At the PET-MAD-S 1.6 (machine-learned potential) level, TaN (tantalum mononitride) (No. 189) shows an energy relative to the WC-type phase of 44.56 meV/atom.